DFT results

crystal  symmetry  functional  result
tetragonal FeNiSn4  P4/mcc  r²SCAN  Fe-projected spin moment magnitude from a calculation with spin-orbit coupling 2.52 Bohr magnetons; net spin moment μS from a spin-orbit calculation 2.16 μB per formula unit
monoclinic LiTl3U2Se6  C2/m  r2SCAN+rVV10  U-projected spin moment magnitude from a calculation with spin-orbit coupling 1.87 Bohr magnetons; net spin moment μS from a spin-orbit calculation 3.77 μB per formula unit